First-principles data

CaNiSb2 in P4/nmm; SevenNet-0 (machine-learned potential); unit cell volume 187.0 Å³; number of atoms in the cell 8
wolframite-type InO4Ta; r2SCAN+rVV10; unit cell volume 144.1 Å³; number of formula units Z 2
InMgNiRh in F-43m; rSCAN; cell volume V 240.2 Å³; number of atoms in the cell 16; volume per atom 15.01 Å³
AsGa7N2P4 in R3m; PET-OMat-S (machine-learned potential); volume of the conventional unit cell (hexagonal axes) 780.4 Å³; number of atoms in the cell 42
Cl2OOs in Immm; vdW-DF-cx; volume of the conventional unit cell 142.0 Å³; number of formula units Z 2
Lu2MnTiO6 in P21/c; r2SCAN+U; volume of the unit cell 228.2 Å³; number of formula units Z 2
C7H6P2 in P21; rVV10; cell volume V (30 atoms) 349.5 Å³
Fe7Pd5 in P4/mmm; r2SCAN; unit cell volume 160.6 Å³; number of atoms in the cell 12; volume per atom 13.38 Å³
SnGe2O6 in P-31m; LDA; volume of the unit cell (Z = 1) 91.54 Å³
CdMg2O4Zn in Pmmm; PBEsol; conventional cell volume 84.02 Å³; number of formula units Z 1
Mg2CdO3 in I4/mmm; PBEsol; conventional cell volume 130.6 Å³; number of formula units Z 2
Hg3Se2Te2Zn in Amm2; Stillinger-Weber (force field); volume of the conventional unit cell (16 atoms) 469.9 Å³
BaO8P2Se in C2/m; MACE-MPA-0 (machine-learned potential); cell volume V (Z = 2) 351.0 Å³
GeLi5N3 in Cc; r2SCAN; conventional cell volume 325.8 Å³; number of atoms in the cell 36
VTcO3 in R3c; r2SCAN; unit cell volume (hexagonal axes) 305.7 Å³; number of atoms in the cell 30; volume per atom 10.19 Å³
Ga2SSeTe in Cc; WC; unit cell volume 536.9 Å³; number of atoms in the cell 20; volume per atom 26.84 Å³
BaCsIn2Ru8Sn5Ta3 in P-4m2; r2SCAN+rVV10; conventional cell volume 921.2 Å³; number of formula units Z 2
AgPtRu2 in P3m1; PET-MAD-S 1.6 (machine-learned potential); volume of the unit cell 178.2 Å³; number of formula units Z 3
Al4CdSSb4 in Cm; r2SCAN; cell volume (Z = 2) 569.2 Å³
IMnO6Tl in P312; r2SCAN; volume of the unit cell (Z = 1) 138.5 Å³; volume per atom 15.39 Å³
CN5Nb5Ru in P3m1; r2SCAN; conventional cell volume (Z = 1) 130.4 Å³
AgGeInSTe3 in P1; r2SCAN; unit-cell volume 224.6 Å³; number of atoms in the cell 7; volume per atom 32.09 Å³
HO5Rb5Si in C2/m; r2SCAN; cell volume 912.5 Å³; number of atoms in the cell 48
Au2Pt2Sc5 in Cmce; r2SCAN; volume of the unit cell (Z = 4) 724.0 Å³
B4Mn3 in Immm; r2SCAN; volume of the conventional unit cell 113.8 Å³; number of atoms in the cell 14
CdMgSe2 in P4/mmm; HSE06; unit cell volume 87.49 Å³; number of formula units Z 1; volume per atom 21.87 Å³
BaFe4Sn2 in I4/mcm; PBE; volume of the conventional unit cell 544.0 Å³; number of formula units Z 4
Au in Im-3m; PBE; unit cell volume (2 atoms) 35.90 Å³
PdTe2 in P-3m1; RPBE; conventional cell volume 78.75 Å³; number of formula units Z 1; volume per atom 26.25 Å³
Ag8Ga7MnO8S8 in P1; r2SCAN; unit-cell volume (32 atoms) 593.0 Å³
chalcopyrite GeMgP2; PET-OMAD-S (machine-learned potential); cell volume (16 atoms) 351.1 Å³
HfPtS2Se2 in P3m1; LDA; volume of the conventional unit cell (Z = 1) 121.5 Å³; volume per atom 20.25 Å³